| Formula | System | Functional | Near-Fermi-level density of states (DOS, window half-width ≈ 0.4 eV) [states/eV per atom] |
|---|---|---|---|
| B2 AlIr | Pb atom occupying an Ir lattice site (Pb_Ir), on 1 of 16 sublattice sites | SCAN | 0.326 |